ZnSnAsP (I212121, #24) / DFT (r2SCAN) (remark: signs depend on the cell's orientation) / electrons' part of the Pockels coefficient (r63): -3.89 pm/V / electrons' part of the Pockels coefficient (r41): -3.89 pm/V / electrons' part of the Pockels coefficient (r52): -3.90 pm/V
Ag2SnSiS4 (Pmn21, #31) / DFT (r2SCAN) (remark: signs depend on the cell's orientation) / electrons' part of the Pockels coefficient (r51): 0.79 pm/V / electrons' part of the Pockels coefficient (r13): 0.63 pm/V / electrons' part of the Pockels coefficient (r42): 0.57 pm/V / electrons' part of the Pockels coefficient (r23): 0.63 pm/V / electrons' part of the Pockels coefficient (r33): -1.83 pm/V
La2Ti2O7 (Cmc21, #36) / DFT (r2SCAN) (remark: signs depend on the cell's orientation) / electrons' part of the Pockels coefficient (r33): -1.38 pm/V / electrons' part of the Pockels coefficient (r51): -1.01 pm/V / electrons' part of the Pockels coefficient (r13): -0.97 pm/V / electrons' part of the Pockels coefficient (r23): 0.20 pm/V / electrons' part of the Pockels coefficient (r42): 0.19 pm/V
ScGaO3 (P63cm) / DFT (r2SCAN) (remark: signs depend on the cell's orientation) / electrons' part of the Pockels coefficient (r33): -0.28 pm/V / electrons' part of the Pockels coefficient (r51): 0.14 pm/V / electrons' part of the Pockels coefficient (r13): 0.14 pm/V
MgZnSi2P4 (I-4, #82) / DFT (r2SCAN) (remark: signs depend on the cell's orientation) / electrons' part of the Pockels coefficient (r63): -2.63 pm/V / electrons' part of the Pockels coefficient (r41): -2.60 pm/V / electrons' part of the Pockels coefficient (r13): -0.16 pm/V / electrons' part of the Pockels coefficient (r51): -0.16 pm/V
Ag2CdZn3Ga2S8 (P1, #1) / DFT (r2SCAN) (remark: signs depend on the cell's orientation) / electrons' part of the Pockels coefficient (r11): -1.80 pm/V / electrons' part of the Pockels coefficient (r31): 0.64 pm/V / electrons' part of the Pockels coefficient (r21): 0.69 pm/V / electrons' part of the Pockels coefficient (r62): 0.67 pm/V / electrons' part of the Pockels coefficient (r53): 0.63 pm/V / electrons' part of the Pockels coefficient (r23): -0.33 pm/V
Lu7YO12 (I212121) / DFT (r2SCAN) (remark: signs depend on the cell's orientation) / electrons' part of the Pockels coefficient (r52): -0.04 pm/V / electrons' part of the Pockels coefficient (r41): -0.04 pm/V / electrons' part of the Pockels coefficient (r63): -0.04 pm/V
ZnGaAlS4 (I-4) / DFT (r2SCAN) (remark: signs depend on the cell's orientation) / electrons' part of the Pockels coefficient (r63): -1.74 pm/V / electrons' part of the Pockels coefficient (r41): -1.71 pm/V / electrons' part of the Pockels coefficient (r51): 0.22 pm/V / electrons' part of the Pockels coefficient (r13): 0.22 pm/V
Li2ZrTeO6 (R3, #146) / DFT (r2SCAN) (remark: signs depend on the cell's orientation) / electrons' part of the Pockels coefficient (r33): 0.72 pm/V / electrons' part of the Pockels coefficient (r13): -0.22 pm/V / electrons' part of the Pockels coefficient (r22): -0.39 pm/V / electrons' part of the Pockels coefficient (r11): -0.10 pm/V / electrons' part of the Pockels coefficient (r41): 0.00 pm/V / electrons' part of the Pockels coefficient (r51): -0.22 pm/V
Al5Sb3Se3 (Pmm2, #25) / r2SCAN and r2SCAN+rVV10 (remark: signs depend on the cell's orientation) / electrons' part of the Pockels coefficient (r13): -1.97 pm/V / electrons' part of the Pockels coefficient (r42): 1.97 pm/V / electrons' part of the Pockels coefficient (r51): -2.00 pm/V / electrons' part of the Pockels coefficient (r23): 2.06 pm/V / electrons' part of the Pockels coefficient (r33): -0.46 pm/V
ZnSe (R3m, #160) / DFT (r2SCAN) (remark: signs depend on the cell's orientation) / electrons' part of the Pockels coefficient (r33): -2.53 pm/V / electrons' part of the Pockels coefficient (r13): 1.20 pm/V / electrons' part of the Pockels coefficient (r51): 1.19 pm/V / electrons' part of the Pockels coefficient (r22): 0.63 pm/V
Sr3CaSn4O12 (Pm) / DFT (r2SCAN) (remark: signs depend on the cell's orientation) / electrons' part of the Pockels coefficient (r62): 0.02 pm/V / electrons' part of the Pockels coefficient (r11): -0.09 pm/V / electrons' part of the Pockels coefficient (r42): 0.09 pm/V / electrons' part of the Pockels coefficient (r21): 0.02 pm/V / electrons' part of the Pockels coefficient (r51): 0.05 pm/V / electrons' part of the Pockels coefficient (r13): 0.05 pm/V
CaSnTeO6 (P312) / DFT (r2SCAN) (remark: signs depend on the cell's orientation) / electrons' part of the Pockels coefficient (r22): -0.16 pm/V / electrons' part of the Pockels coefficient (r41): 0.00 pm/V
ScGa7N8 (Cm, #8) / DFT (r2SCAN) (remark: signs depend on the cell's orientation) / electrons' part of the Pockels coefficient (r42): -0.38 pm/V / electrons' part of the Pockels coefficient (r23): -0.38 pm/V / electrons' part of the Pockels coefficient (r33): 0.35 pm/V / electrons' part of the Pockels coefficient (r53): 0.61 pm/V / electrons' part of the Pockels coefficient (r62): 0.58 pm/V / electrons' part of the Pockels coefficient (r31): 0.63 pm/V
Be2Si2As3P (C2, #5) / DFT (r2SCAN) (remark: signs depend on the cell's orientation) / electrons' part of the Pockels coefficient (r41): 0.78 pm/V / electrons' part of the Pockels coefficient (r61): -0.92 pm/V / electrons' part of the Pockels coefficient (r12): -0.90 pm/V / electrons' part of the Pockels coefficient (r63): 0.76 pm/V / electrons' part of the Pockels coefficient (r52): 0.76 pm/V / electrons' part of the Pockels coefficient (r43): 0.75 pm/V
Cu4ZrSe4 (I-42m, #121) / DFT (r2SCAN) (remark: signs depend on the cell's orientation) / electrons' part of the Pockels coefficient (r63): 3.52 pm/V / electrons' part of the Pockels coefficient (r41): 3.49 pm/V
Ca2W3O8 (Cm) / r2SCAN and r2SCAN+U (remark: signs depend on the cell's orientation) / electrons' part of the Pockels coefficient (r53): 1.95 pm/V / electrons' part of the Pockels coefficient (r31): 1.20 pm/V / electrons' part of the Pockels coefficient (r33): -0.25 pm/V / electrons' part of the Pockels coefficient (r51): -0.98 pm/V / electrons' part of the Pockels coefficient (r42): -1.30 pm/V / electrons' part of the Pockels coefficient (r11): 0.23 pm/V
wurtzite-stannite Cu2CdGeS4 (Pmn21, #31) / DFT (r2SCAN) (remark: signs depend on the cell's orientation) / electrons' part of the Pockels coefficient (r33): -2.06 pm/V / electrons' part of the Pockels coefficient (r23): 1.03 pm/V / electrons' part of the Pockels coefficient (r42): 1.02 pm/V / electrons' part of the Pockels coefficient (r51): 0.29 pm/V / electrons' part of the Pockels coefficient (r13): 0.32 pm/V
CAs2O5 (P1, #1) / r2SCAN and r2SCAN+rVV10 (remark: signs depend on the cell's orientation) / electrons' part of the Pockels coefficient (r22): 1.04 pm/V / electrons' part of the Pockels coefficient (r11): -0.69 pm/V / electrons' part of the Pockels coefficient (r62): -0.84 pm/V / electrons' part of the Pockels coefficient (r42): -0.39 pm/V / electrons' part of the Pockels coefficient (r23): -0.40 pm/V / electrons' part of the Pockels coefficient (r43): 0.01 pm/V
La3AlO6 (Cmc21, #36) / DFT (r2SCAN) (remark: signs depend on the cell's orientation) / electrons' part of the Pockels coefficient (r51): -0.33 pm/V / electrons' part of the Pockels coefficient (r13): -0.33 pm/V / electrons' part of the Pockels coefficient (r23): -0.15 pm/V / electrons' part of the Pockels coefficient (r33): 0.40 pm/V / electrons' part of the Pockels coefficient (r42): -0.15 pm/V
Zn4TeSe2S (I-42m, #121) / DFT (r2SCAN) (remark: signs depend on the cell's orientation) / electrons' part of the Pockels coefficient (r63): -2.26 pm/V / electrons' part of the Pockels coefficient (r41): -2.24 pm/V
NSe2 (P1, #1) / r2SCAN and r2SCAN+rVV10 (remark: signs depend on the cell's orientation) / electrons' part of the Pockels coefficient (r12): 10.8 pm/V / electrons' part of the Pockels coefficient (r22): 5.61 pm/V / electrons' part of the Pockels coefficient (r61): 6.25 pm/V / electrons' part of the Pockels coefficient (r32): 2.76 pm/V / electrons' part of the Pockels coefficient (r52): -2.02 pm/V / electrons' part of the Pockels coefficient (r63): -0.68 pm/V
NaNO2 (Imm2) / DFT (r2SCAN) (remark: signs depend on the cell's orientation) / electrons' part of the Pockels coefficient (r23): -2.21 pm/V / electrons' part of the Pockels coefficient (r42): -2.85 pm/V / electrons' part of the Pockels coefficient (r33): -2.28 pm/V / electrons' part of the Pockels coefficient (r51): -0.64 pm/V / electrons' part of the Pockels coefficient (r13): -0.73 pm/V
SrMg3SnN4 (Cm, #8) / DFT (r2SCAN) (remark: signs depend on the cell's orientation) / electrons' part of the Pockels coefficient (r31): 2.04 pm/V / electrons' part of the Pockels coefficient (r53): 2.07 pm/V / electrons' part of the Pockels coefficient (r11): 0.57 pm/V / electrons' part of the Pockels coefficient (r62): -0.41 pm/V / electrons' part of the Pockels coefficient (r33): -0.08 pm/V / electrons' part of the Pockels coefficient (r21): -0.40 pm/V